First-principles data

DFT-PBEsol gives ZrAuAgZn (Imm2) a unit cell volume of 137.9 Å³, a number of formula units Z of 2 and a volume per atom of 17.24 Å³.

rev-vdW-DF2 predicts that ceria (CeO₂) (Fm3̄m) has a unit cell volume (12 atoms) of 161.3 Å³ and a volume per atom of 13.44 Å³.

DFT-PBEsol gives Zn2AsBr (P2) a cell volume of 269.5 Å³, a number of atoms in the cell of 12 and a volume per atom of 22.45 Å³.

r²SCAN+D4 predicts that Cs2CdGe3Se8 (P212121) has a unit cell volume (56 atoms) of 1778 Å³.

DFT-PBEsol gives rhombohedral lanthanum titanium iron oxide La₂TiFeO₆ (R3̄) a cell volume (hexagonal axes, 30 atoms) of 359.7 Å³.

DFT-PBE predicts that Li2PtAl (F-43m) has a unit cell volume of 221.6 Å³ and a number of atoms in the cell of 16.

DFT-r2SCAN predicts that cubic V-Ir compound V₇Ir (Im3̄m) has a volume of the unit cell (16 atoms) of 211.6 Å³ and a volume per atom of 13.22 Å³.

DFT-r2SCAN gives orthorhombic lanthanum gallium telluride La₂GaTe (Cmcm) a volume of the unit cell (Z = 4) of 505.4 Å³.